crystal	symmetry	case	functional	result	experiment
KBa2FeO3	P4mm	-	r2SCAN	density 4.83 g cm⁻³; ΔE vs. competing phases 75 meV/atom; cohesive energy 4.63 eV atom⁻¹; density of states at the Fermi energy 0.03 per eV per atom	-
MgMnGe	No. 129	-	r2SCAN	density 4.57 g cm⁻³; ΔE vs. competing phases 59 meV/atom; cohesive energy 3.18 eV atom⁻¹; density of states at the Fermi energy 0.19 per eV per atom	-
Rh₃Cd₂Sn	No. 164	-	PBEsol	density 11.30 g cm⁻³; density of states at the Fermi energy 0.19 per eV per atom	-
BaAgO₂(NO₃)	No. 20	-	r2SCAN+rVV10	density 4.68 g cm⁻³; ΔE vs. competing phases 59 meV/atom; cohesive energy 4.18 eV atom⁻¹	-
Lu₂CdTe₄	No. 227	-	r2SCAN+rVV10	density 6.85 g cm⁻³; ΔE vs. competing phases 10 meV/atom; cohesive energy 4.18 eV atom⁻¹	-
K₂CaBi₃	No. 194	-	PBE	density 5.67 g cm⁻³; cohesive energy 2.38 eV atom⁻¹; density of states at the Fermi energy 0.26 per eV per atom	-
SrRh₂P₂	No. 139	-	r2SCAN	density 6.38 g cm⁻³; density of states at the Fermi energy 0.60 per eV per atom	-
LuIn3	Pm-3m	-	r2SCAN	density 9.09 g cm⁻³; cohesive energy 3.30 eV atom⁻¹; density of states at the Fermi energy 0.48 per eV per atom	-
RhGe2Se6	P-31m	-	r2SCAN	density 6.05 g cm⁻³; ΔE vs. competing phases 69 meV/atom; cohesive energy 3.47 eV atom⁻¹; density of states at the Fermi energy 0.43 per eV per atom	-
BaB₂O₄ (BBO)	No. 60	-	r2SCAN+rVV10	density 3.83 g cm⁻³; cohesive energy 6.66 eV atom⁻¹	BaB2O4 (β, R3c): density = 3.85 g/cm³ (calculated from X-ray cell, X-ray diffraction)
Pt₂Si (diplatinum silicide)	No. 139	no spin	r2SCAN	density 14.99 g cm⁻³; cohesive energy 6.11 eV atom⁻¹; density of states at the Fermi energy 0.235 per eV per atom	Pt2Si (I4/mmm): density = 16.268 g/cm³ (X-ray)
BaCa₄Mg₄In	No. 83	-	PBE	density 2.60 g cm⁻³; ΔE vs. competing phases 36 meV/atom; cohesive energy 1.94 eV atom⁻¹; density of states at the Fermi energy 0.79 per eV per atom	-
K₂PdP₂	No. 63	-	r2SCAN+rVV10	density 3.18 g cm⁻³; cohesive energy 3.30 eV atom⁻¹	density = 3.142 g/cm³ (K2PdAs2 type, X-ray)
Rb₂Sn₂O₃	No. 166	-	r2SCAN+U	density 4.65 g cm⁻³; ΔE vs. competing phases -65 meV/atom	-
LiTi₂O₃(OH)₃	No. 8	-	r2SCAN	density 2.99 g cm⁻³; ΔE vs. competing phases 2 meV/atom; cohesive energy 5.27 eV atom⁻¹	-
Sr2BN2(N3)	P2/m	-	r2SCAN	density 3.22 g cm⁻³; cohesive energy 4.95 eV atom⁻¹	-
L12 LaSn3	Pm-3m	-	r2SCAN+rVV10	density 7.55 g cm⁻³; ΔE vs. competing phases -9 meV/atom; cohesive energy 4.27 eV atom⁻¹; density of states at the Fermi energy 0.70 per eV per atom	-
PtZnGa	No. 131	-	r2SCAN	density 10.60 g cm⁻³; ΔE vs. competing phases 32 meV/atom; cohesive energy 3.87 eV atom⁻¹; density of states at the Fermi energy 0.37 per eV per atom	-
Ba2CoFeO6	I4/mmm	-	r2SCAN+U	density 6.33 g cm⁻³; density of states at the Fermi energy 0.206 per eV per atom	-
Ti₅N₄H	No. 87	-	PBEsol	density 5.33 g cm⁻³; density of states at the Fermi energy 0.40 per eV per atom	-
YbBe₂N₂	No. 164	-	r2SCAN	density 8.02 g cm⁻³; cohesive energy 5.04 eV atom⁻¹; density of states at the Fermi energy 0.37 per eV per atom	-
Cs₂Ag₃I₇	No. 6	-	r2SCAN+rVV10	density 5.07 g cm⁻³; ΔE vs. competing phases 36 meV/atom; cohesive energy 2.49 eV atom⁻¹	-
Pt₄Si	No. 129	-	r2SCAN	density 17.45 g cm⁻³; cohesive energy 5.96 eV atom⁻¹; density of states at the Fermi energy 0.45 per eV per atom	-
Ag₃CrO₄Cl	No. 129	-	r2SCAN	density 5.54 g cm⁻³; ΔE vs. competing phases 3 meV/atom; cohesive energy 3.80 eV atom⁻¹	-